Compound, Symmetry, System, Functional, Remark, Result
Na1 O3 Os1, Pnma, -, vdW-DF2, -, E_f -1.59 eV per atom
Ce2 Cs3 La1 Te6, C2/m, -, r²SCAN+rVV10, -, energy above the hull (EAH) 0.0 meV atom⁻¹; cohesive energy Ec 4.23 eV per atom; ρ_calc 5.17 g/cc; E_form (SOC) -1.699 eV per atom
Ba2 Ga1 O1 Sr1, P4/mmm, -, r²SCAN+rVV10, -, plasma frequency 1.91 eV; root mean square (RMS) electron velocity on the Fermi surface 3.56 ×10⁵ m/s; ρλ 49.7 ×10⁻¹⁶ Ω m²; minimum plasma frequency 1.80 eV; Drude plasma energy (maximum over directions) 2.12 eV; ρ0λ along the best axis 40.3 ×10⁻¹⁶ Ω m²
SnGeTe2, -, sheet, r²SCAN+rVV10, doubtful, CBM depth below vacuum 4.36 eV
Hf1 La3 S8 Tl3, R-3m, -, HSE06, -, calculated energy band gap 1.93 eV
Ce1 La1 Si3, Cmcm, -, r²SCAN, -, E_f -0.73 eV per atom
Cu1 O4 V1 Zn1, R3, -, r²SCAN+U, -, atomic volume 13.4 Å^3/atom
CrPd4Ag, Pmmm, -, r²SCAN, -, Vzz at the Cr nucleus 0.58 ×10²¹ V/m²; ηQ(Cr) 0.47; absolute value of eQV_zz/h at the chromium nucleus 2.12 MHz; highest pure quadrupole resonance frequency of chromium 1.10 MHz; Vzz at the Ag nucleus 1.09 ×10²¹ V/m²; ηQ(Ag) 0.18
LiNi2H4, Cmcm, spin-orbit: if heavy, r²SCAN with the coupling to phonons, -, "Sommerfeld coefficient γ (r2SCAN, SOC-corrected where applicable) 3.35 mJ/(mol K²)"
VMnRuRh, F-43m, -, r²SCAN, -, "ħω_p (intraband, unscreened) 2.86 eV; lowest volume plasmon energy Ep 9.88 eV; −Re(ε)/Im(ε) at a wavelength of 633 nm 0.00; solar absorptivity of the opaque material 36 %; daylight transmittance of a 10 nm film 10 %; absorptive part ε2 of the interband dielectric function averaged from 800 to 2500 nm 51"
Gd1 Si1(001) surface, Pnma, terminated by Gd1 Si1 over Gd1 Si1, r²SCAN, -, azimuthally averaged tensile surface stress 0.4 N/m
tetragonal TlInTe₂(110) covered by rhombohedral Bi₂Se₃(0001), -, -, r²SCAN+rVV10 with HSE06 band edges, -, valence-band offset (film minus the substrate) -1.10 eV; conduction-band offset (film minus the substrate) -1.79 eV